Calculated properties

r2SCAN meta-GGA run on Zr3Pd4Cu2 (C2/m) finished: g(EF) = 0.40 per eV per atom
r2SCAN meta-GGA run on Pt12In3Ge (P4/mmm) finished: g(EF) = 0.68 per eV per atom
r2SCAN meta-GGA run on YMg₂CuAu₄ (R3̄m, no. 166) finished: g(EF) = 0.36 per eV per atom
r2SCAN meta-GGA run on LaRh2Ga (R-3m) finished: g(EF) = 0.43 per eV per atom
r2SCAN meta-GGA run on SrPd₃As (P4/nmm, no. 129) finished: g(EF) = 0.49 per eV per atom
r2SCAN+rVV10 run on Ba₂PdCuSb₂ (P6̄m2, no. 187) finished: g(EF) = 0.24 per eV per atom
r2SCAN meta-GGA run on YCoSn₃ (Cmmm, no. 65) finished: g(EF) = 0.55 per eV per atom
r2SCAN meta-GGA run on Sc₃CuIn₂ (P4/mmm, no. 123) finished: g(EF) = 0.55 per eV per atom